Calculations on BaSrRuO4 (I4mm) with r²SCAN (remark: metallic, and in good metals electrons carry most of the heat) yield a K/G of 1.96, a longitudinal elastic wave velocity (vl) of 5.90 km s⁻¹, a shear-wave speed cs of 3.25 km s⁻¹, a Debye-averaged speed of sound of 3.62 km s⁻¹, a Debye temp. of 442 K and an amorphous limit of the lattice thermal conductivity of 1.2 W/(m·K).
With r²SCAN, we obtain for PdIr2Sc3 (#123) (remark: metallic, and in good metals electrons carry most of the heat) a K/G of 2.40, a longitudinal elastic wave velocity (vl) of 4.86 km s⁻¹, a shear-wave speed cs of 2.52 km s⁻¹, a Debye-averaged speed of sound of 2.82 km s⁻¹, a Debye temp. of 326 K and an amorphous limit of the lattice thermal conductivity of 0.83 W/(m·K).
Calculations on SrBa5Te6 (#12) with r²SCAN+rVV10 yield a K/G of 1.72, a longitudinal elastic wave velocity (vl) of 3.40 km s⁻¹, a shear-wave speed cs of 1.95 km s⁻¹, a Debye-averaged speed of sound of 2.16 km s⁻¹, a Debye temp. of 185 K and an amorphous limit of the lattice thermal conductivity of 0.34 W/(m·K).
Calculations on PdBaTe (#194) with r²SCAN+rVV10 yield a K/G of 2.05, a longitudinal elastic wave velocity (vl) of 3.66 km s⁻¹, a shear-wave speed cs of 1.99 km s⁻¹, a Debye-averaged speed of sound of 2.22 km s⁻¹, a Debye temp. of 216 K and an amorphous limit of the lattice thermal conductivity of 0.45 W/(m·K).
Calculations on Zn2HgMg2Se5 (#119) with r²SCAN+rVV10 yield a K/G of 2.93, a longitudinal elastic wave velocity (vl) of 4.03 km s⁻¹, a shear-wave speed cs of 1.95 km s⁻¹, a Debye-averaged speed of sound of 2.20 km s⁻¹, a Debye temp. of 223 K and an amorphous limit of the lattice thermal conductivity of 0.52 W/(m·K).
Calculations on Bi2InCa (#123) with r²SCAN+rVV10 (remark: metallic, and in good metals electrons carry most of the heat) yield a K/G of 3.43, a longitudinal elastic wave velocity (vl) of 2.78 km s⁻¹, a shear-wave speed cs of 1.28 km s⁻¹, a Debye-averaged speed of sound of 1.44 km s⁻¹, a Debye temp. of 140 K and an amorphous limit of the lattice thermal conductivity of 0.32 W/(m·K).
Calculations on Ga6MnTb2 (#225) with r²SCAN (remark: metallic, and in good metals electrons carry most of the heat) yield a K/G of 1.85, a longitudinal elastic wave velocity (vl) of 4.28 km s⁻¹, a shear-wave speed cs of 2.40 km s⁻¹, a Debye-averaged speed of sound of 2.67 km s⁻¹, a Debye temp. of 301 K and an amorphous limit of the lattice thermal conductivity of 0.72 W/(m·K).
Calculations on Ta3CrCa3N8 (#166) with r²SCAN yield a K/G of 1.39, a longitudinal elastic wave velocity (vl) of 7.02 km s⁻¹, a shear-wave speed cs of 4.25 km s⁻¹, a Debye-averaged speed of sound of 4.70 km s⁻¹, a Debye temp. of 604 K and an amorphous limit of the lattice thermal conductivity of 1.6 W/(m·K).
With r²SCAN+rVV10, we obtain for Be2Br3Cl (Cm) a K/G of 1.65, a longitudinal elastic wave velocity (vl) of 2.60 km s⁻¹, a shear-wave speed cs of 1.51 km s⁻¹, a Debye-averaged speed of sound of 1.67 km s⁻¹, a Debye temp. of 170 K and an amorphous limit of the lattice thermal conductivity of 0.36 W/(m·K).
Calculations on Zn15Au2Ca2 (#166) with r²SCAN (remark: metallic, and in good metals electrons carry most of the heat) yield a K/G of 2.10, a longitudinal elastic wave velocity (vl) of 4.19 km s⁻¹, a shear-wave speed cs of 2.26 km s⁻¹, a Debye-averaged speed of sound of 2.52 km s⁻¹, a Debye temp. of 297 K and an amorphous limit of the lattice thermal conductivity of 0.76 W/(m·K).
With r²SCAN, we obtain for Al7Ga4Y3 (#12) (remark: metallic, and in good metals electrons carry most of the heat) a K/G of 1.83, a longitudinal elastic wave velocity (vl) of 5.56 km s⁻¹, a shear-wave speed cs of 3.13 km s⁻¹, a Debye-averaged speed of sound of 3.48 km s⁻¹, a Debye temp. of 390 K and an amorphous limit of the lattice thermal conductivity of 0.93 W/(m·K).
With r²SCAN, we obtain for ZnAu3Mg2 (#123) (remark: metallic, and in good metals electrons carry most of the heat) a K/G of 3.31, a longitudinal elastic wave velocity (vl) of 3.54 km s⁻¹, a shear-wave speed cs of 1.64 km s⁻¹, a Debye-averaged speed of sound of 1.85 km s⁻¹, a Debye temp. of 215 K and an amorphous limit of the lattice thermal conductivity of 0.58 W/(m·K).
With r²SCAN, we obtain for Al8Mn5 (#217) (remark: metallic, and in good metals electrons carry most of the heat) a K/G of 1.46, a longitudinal elastic wave velocity (vl) of 6.74 km s⁻¹, a shear-wave speed cs of 4.03 km s⁻¹, a Debye-averaged speed of sound of 4.46 km s⁻¹, a Debye temp. of 549 K and an amorphous limit of the lattice thermal conductivity of 1.4 W/(m·K).
Calculations on Al3Ir2NiHfSc2 (#38) with r²SCAN (remark: metallic, and in good metals electrons carry most of the heat) yield a K/G of 3.50, a longitudinal elastic wave velocity (vl) of 4.79 km s⁻¹, a shear-wave speed cs of 2.18 km s⁻¹, a Debye-averaged speed of sound of 2.46 km s⁻¹, a Debye temp. of 287 K and an amorphous limit of the lattice thermal conductivity of 0.78 W/(m·K).
Calculations on InIrSe3 (R-3) with r²SCAN+rVV10 yield a K/G of 2.20, a longitudinal elastic wave velocity (vl) of 3.45 km s⁻¹, a shear-wave speed cs of 1.84 km s⁻¹, a Debye-averaged speed of sound of 2.05 km s⁻¹, a Debye temp. of 211 K and an amorphous limit of the lattice thermal conductivity of 0.47 W/(m·K).
Calculations on Pd5Mo (#65) with r²SCAN (remark: metallic, and in good metals electrons carry most of the heat) yield a K/G of 2.40, a longitudinal elastic wave velocity (vl) of 5.15 km s⁻¹, a shear-wave speed cs of 2.67 km s⁻¹, a Debye-averaged speed of sound of 2.98 km s⁻¹, a Debye temp. of 361 K and an amorphous limit of the lattice thermal conductivity of 0.96 W/(m·K).
Calculations on Ba3SrB24 (P4/mmm) with r²SCAN (remark: metallic, and in good metals electrons carry most of the heat) yield a K/G of 1.13, a longitudinal elastic wave velocity (vl) of 8.95 km s⁻¹, a shear-wave speed cs of 5.70 km s⁻¹, a Debye-averaged speed of sound of 6.27 km s⁻¹, a Debye temp. of 840 K and an amorphous limit of the lattice thermal conductivity of 2.3 W/(m·K).
With r²SCAN, we obtain for V2MnSe2S2 (#12) a K/G of 1.72, a longitudinal elastic wave velocity (vl) of 5.15 km s⁻¹, a shear-wave speed cs of 2.95 km s⁻¹, a Debye-averaged speed of sound of 3.28 km s⁻¹, a Debye temp. of 369 K and an amorphous limit of the lattice thermal conductivity of 0.88 W/(m·K).
With r²SCAN, we obtain for La3Au2Zn2Si4 (Immm) (remark: metallic, and in good metals electrons carry most of the heat) a K/G of 1.72, a longitudinal elastic wave velocity (vl) of 4.72 km s⁻¹, a shear-wave speed cs of 2.70 km s⁻¹, a Debye-averaged speed of sound of 3.00 km s⁻¹, a Debye temp. of 323 K and an amorphous limit of the lattice thermal conductivity of 0.74 W/(m·K).
With r²SCAN, we obtain for 2H-silver gallium oxide (#194) a K/G of 3.28, a longitudinal elastic wave velocity (vl) of 5.57 km s⁻¹, a shear-wave speed cs of 2.59 km s⁻¹, a Debye-averaged speed of sound of 2.92 km s⁻¹, a Debye temp. of 380 K and an amorphous limit of the lattice thermal conductivity of 1.1 W/(m·K).
Calculations on Ga3Pt4MnCa2 (#115) with r²SCAN (remark: metallic, and in good metals electrons carry most of the heat) yield a K/G of 3.15, a longitudinal elastic wave velocity (vl) of 4.05 km s⁻¹, a shear-wave speed cs of 1.91 km s⁻¹, a Debye-averaged speed of sound of 2.15 km s⁻¹, a Debye temp. of 242 K and an amorphous limit of the lattice thermal conductivity of 0.62 W/(m·K).
Calculations on GaZnPdIr (#99) with r²SCAN (remark: metallic, and in good metals electrons carry most of the heat) yield a K/G of 3.06, a longitudinal elastic wave velocity (vl) of 4.68 km s⁻¹, a shear-wave speed cs of 2.23 km s⁻¹, a Debye-averaged speed of sound of 2.51 km s⁻¹, a Debye temp. of 311 K and an amorphous limit of the lattice thermal conductivity of 0.88 W/(m·K).
Calculations on Pt9Ta2Sc (#123) with r²SCAN (remark: metallic, and in good metals electrons carry most of the heat) yield a K/G of 2.50, a longitudinal elastic wave velocity (vl) of 4.55 km s⁻¹, a shear-wave speed cs of 2.32 km s⁻¹, a Debye-averaged speed of sound of 2.60 km s⁻¹, a Debye temp. of 310 K and an amorphous limit of the lattice thermal conductivity of 0.82 W/(m·K).
As measured, LaF3 (hexagonal, P-3c1) has a Debye temperature of 392 K. Calculations on lanthanum fluoride (#194) with r²SCAN yield a K/G of 3.47, a longitudinal elastic wave velocity (vl) of 5.33 km s⁻¹, a shear-wave speed cs of 2.43 km s⁻¹, a Debye-averaged speed of sound of 2.74 km s⁻¹, a Debye temp. of 341 K and an amorphous limit of the lattice thermal conductivity of 0.99 W/(m·K).
With r²SCAN, we obtain for Ga2ZnSc8 (#12) (remark: metallic, and in good metals electrons carry most of the heat) a K/G of 2.01, a longitudinal elastic wave velocity (vl) of 5.27 km s⁻¹, a shear-wave speed cs of 2.88 km s⁻¹, a Debye-averaged speed of sound of 3.21 km s⁻¹, a Debye temp. of 343 K and an amorphous limit of the lattice thermal conductivity of 0.79 W/(m·K).
Calculations on GaPd6Ni (#65) with r²SCAN (remark: metallic, and in good metals electrons carry most of the heat) yield a K/G of 3.49, a longitudinal elastic wave velocity (vl) of 4.60 km s⁻¹, a shear-wave speed cs of 2.10 km s⁻¹, a Debye-averaged speed of sound of 2.36 km s⁻¹, a Debye temp. of 289 K and an amorphous limit of the lattice thermal conductivity of 0.82 W/(m·K).
Calculations on Bi2Te (#141) with r²SCAN+rVV10 (remark: metallic, and in good metals electrons carry most of the heat) yield a K/G of 2.29, a longitudinal elastic wave velocity (vl) of 3.00 km s⁻¹, a shear-wave speed cs of 1.58 km s⁻¹, a Debye-averaged speed of sound of 1.76 km s⁻¹, a Debye temp. of 161 K and an amorphous limit of the lattice thermal conductivity of 0.32 W/(m·K).
Calculations on MnZn3O4 (#121) with r²SCAN+U yield a K/G of 3.99, a longitudinal elastic wave velocity (vl) of 5.94 km s⁻¹, a shear-wave speed cs of 2.57 km s⁻¹, a Debye-averaged speed of sound of 2.91 km s⁻¹, a Debye temp. of 376 K and an amorphous limit of the lattice thermal conductivity of 1.2 W/(m·K).
Calculations on IrMn2Ba3O9 (#166) with r²SCAN+U yield a K/G of 1.93, a longitudinal elastic wave velocity (vl) of 5.11 km s⁻¹, a shear-wave speed cs of 2.83 km s⁻¹, a Debye-averaged speed of sound of 3.16 km s⁻¹, a Debye temp. of 395 K and an amorphous limit of the lattice thermal conductivity of 1.1 W/(m·K).
With r²SCAN, we obtain for PdRu4Y5 (#123) (remark: metallic, and in good metals electrons carry most of the heat) a K/G of 2.40, a longitudinal elastic wave velocity (vl) of 4.72 km s⁻¹, a shear-wave speed cs of 2.44 km s⁻¹, a Debye-averaged speed of sound of 2.73 km s⁻¹, a Debye temp. of 300 K and an amorphous limit of the lattice thermal conductivity of 0.73 W/(m·K).
Calculations on ScY2Rb3S6 (#12) with r²SCAN+rVV10 yield a K/G of 1.61, a longitudinal elastic wave velocity (vl) of 5.07 km s⁻¹, a shear-wave speed cs of 2.96 km s⁻¹, a Debye-averaged speed of sound of 3.28 km s⁻¹, a Debye temp. of 330 K and an amorphous limit of the lattice thermal conductivity of 0.70 W/(m·K).
Calculations on AlK3O3 (#12) with r²SCAN yield a K/G of 2.64, a longitudinal elastic wave velocity (vl) of 5.10 km s⁻¹, a shear-wave speed cs of 2.56 km s⁻¹, a Debye-averaged speed of sound of 2.87 km s⁻¹, a Debye temp. of 331 K and an amorphous limit of the lattice thermal conductivity of 0.85 W/(m·K).